DFT results

Formula & Symmetry & Case & Theory & Remark & Result \\
\hline
MoSi & P4/nmm & - & revTPSS & - & near-Fermi-level density of states (DOS, window half-width ≈ 0.2 eV) 0.353 states/eV per atom \\
B₂SeS₂ & I4₁md & for T = 600 K & DFT-r2SCAN & - & intragranular κ_lat along the a axis (grain size 100 nm) 4.7 W m-1 K-1; κL ∥ b (within one 100 nm grain) 4.7 W m-1 K-1; lattice thermal conductivity along the c axis within a single 100 nm grain 4.2 W m-1 K-1 \\
ML BiOI/Au(100) & - & - & r2SCAN+rVV10 with HSE06 band edges & this method failed a lab check: a barrier's change between two contacts, against spectra & Schottky barrier Φp 2.35 eV \\
InCr₂Te₄ & Fd3̄m & - & r2SCAN+rVV10 & - & μ_0M_s 0.39 T; spin polarization of the density of states at the Fermi level 75 % \\
Rb2(NH3)2C2 & C2/m & - & DFT-r2SCAN & - & H 1s electron count per atom (filled states) 0.5; centroid of the occupied H 1s PDOS (E_VBM = 0) -6.99 eV \\
Rb₂PrCl₅ & Pnma & - & DFT-HSE06 & 4f levels left out & computed band gap Eg 6.2 eV \\
CaCmV₂O₆ & Pc & - & r2SCAN+U & - & m*_DOS (electrons) 2.5 m0; conduction band effective density of states Nc at 300 K 9.7e+19 cm⁻³; E(next same-spin CB) − E(lowest CB) 0.00 eV; separation between the spin-up and spin-down conduction band minima 0.66 eV; hole effective mass 4.2 m0; density of states effective mass of holes 5.5 m0 \\
InWO₄Cl & C2/m & - & DFT-HSE06 & - & computed minimum direct band gap 5.61 eV; computed fundamental gap including spin–orbit effects 5.58 eV; computed minimum direct band gap with spin-orbit coupling 5.59 eV \\
Ba3Ga4Ge2 & C2/m & +1.5% biaxial strain in the (001) plane & DFT-r2SCAN & - & unit-cell parameter a 12.91 angstrom; b 4.437 angstrom; c-axis lattice parameter 9.042 angstrom; ρ 5.366 g/cm³; average nearest-neighbour interatomic distance 2.861 angstrom; distance from barium to the furthest atom in its first coordination sphere 3.713 angstrom \\
La₆ZnSi₂ & Immm & - & DFT-r2SCAN & - & La 5d contribution to N(EF) in states per eV per La atom 0.87; La 4f contribution to N(EF) in states per eV per La atom 0.080; Zn 3d contribution to N(EF) in states per eV per Zn atom 0.015; Si 3p contribution to N(EF) in states per eV per Si atom 0.21 \\
Sc3Mg2Ag4 & P-3m1 & - & DFT-r2SCAN & - & average interband contribution to Im(ε) in the 800–2500 nm range 39 \\
NbSbO4 & Pnna & - & DFT-r2SCAN & - & effective mass of electrons 1.90 m0 \\
V3Si2O8 & Pc & - & r2SCAN+U & - & elastic tensor component C11 344 GPa; elastic tensor component C12 123 GPa; elastic tensor component C13 125 GPa; elastic tensor component C22 341 GPa; elastic tensor component C23 99.1 GPa; elastic tensor component C33 303 GPa \\
CoZrBr₆ & C2/c & for T = 300 K & r2SCAN+U+rVV10 & - & phonon frequency at which cumulative κ_lat reaches 50% of the total 29 cm⁻¹; phonon frequency at which cumulative κ_lat reaches 90% of the total 59 cm⁻¹ \\
Mn₂O₃F & Amm2 & for T = 300 K & r2SCAN+U & - & phonon frequency at which cumulative κ_lat reaches 50% of the total 117 cm⁻¹; phonon frequency at which cumulative κ_lat reaches 90% of the total 264 cm⁻¹ \\
pyrochlore Lu₂Ti₂O₇ & Fd3̄m & - & DFT-r2SCAN & - & Lu-site Vzz -29.0 ×10²¹ V/m²; Lu quadrupolar asymmetry parameter ηQ 0.00; absolute value of the nuclear quadrupole coupling constant of lutetium 2449 MHz; maximum lutetium nuclear quadrupole resonance (NQR) frequency 525 MHz; Ti-site Vzz 5.11 ×10²¹ V/m²; Ti quadrupolar asymmetry parameter ηQ 0.00 \\